Calculated properties

Compound	Symmetry	Theory	Result
SrLaAuGa	F-43m	r²SCAN	conventional cell volume (Z = 4) 439.7 Å³; volume per atom 27.48 Å³
SrTiNiAs$_2$	I$\bar{4}$m2	r²SCAN	conventional cell volume 203.1 Å³; number of atoms in the cell 10
Au	Fm-3m	SevenNet-0 (machine-learned potential)	conventional cell volume 72.58 Å³; number of atoms in the cell 4
TiWCoAl6	P2	PET-OMat-S (machine-learned potential)	conventional cell volume 135.4 Å³; number of atoms in the cell 9
Sc$_3$ZnO	P6$_3$/m	PBEsol	conventional cell volume 163.0 Å³; number of formula units Z 2
Hg$_4$STe$_3$	P3m1	LDA	conventional cell volume 250.6 Å³; number of formula units Z 1
Lu$_3$NbO$_7$	Pnma	HSEsol	conventional cell volume (44 atoms) 546.0 Å³
Cd$_3$Zn$_2$Se$_4$Te	R3m	r2SCAN+rVV10	conventional cell volume (hexagonal axes) 812.5 Å³; number of atoms in the cell 30